1. YScC3N6 in P21/m, m/n superlattice, m = 2, n = 2: r2SCAN meta-GGA mean distance from Y to its 7 nearest neighbours 2.406 Å, mean distance from Sc to its 7 nearest neighbours 2.321 Å